* LuBiO3 (No. 140): DFT-PBE unit cell volume 322.6 Å³, number of formula units Z 4
* Fe2O3 (No. 167): DFT-r2SCAN (remark: doubtful: two programs disagree under PBEsol) cell volume V (hexagonal axes) 259.3 Å³, number of formula units Z 6, volume per atom 8.643 Å³
* BaSrAuGe (R3m): DFT-PBEsol unit cell volume (hexagonal axes) 439.5 Å³, number of atoms in the cell 12, volume per atom 36.62 Å³
* SrMg2Ag3 (No. 191): HSE12s cell volume V (6 atoms) 141.8 Å³
* ReSTe (No. 216): DFT-PBE unit-cell volume (Z = 16) 1049 Å³
* MgCdSn2O4 (No. 6): PBE+D3(BJ) volume of the conventional unit cell 132.2 Å³, number of formula units Z 1
* Ba2CaWO6 (Fm-3m): DFT-r2SCAN unit-cell volume 593.6 Å³, number of formula units Z 4
* DyCuW2O8 (No. 2): DFT-r2SCAN unit cell volume 154.0 Å³, number of atoms in the cell 12, volume per atom 12.83 Å³